Simulation summary

Compound  Method  Remark  Result
Al(111) (Fm-3m) deposited on Xe(111) (Fm-3m)  r2SCAN+rVV10  this method failed a lab check: work of separation  work of separation 0.175 J/m²
Cmcm ZrSi(001) on Pmmn Cu3Sn(100)  r2SCAN+rVV10  -  work of separation 2.47 J/m²; shortest distance across 2.30 Å; contact potential -1.19 eV
TiN(001)/Nb-terminated NbB2(0001) interface  r2SCAN+rVV10  this method failed its lab check  work of separation 3.08 J/m²; work of adhesion (at most twice the metal's surface energy) 3.08 J/m²; contact angle 43 degrees
YbHg(111) (Pm-3m) deposited on Ru(0001) (P63/mmc)  r2SCAN+rVV10  -  work of separation 2.65 J/m²; shortest distance across 2.77 Å; contact potential -1.72 eV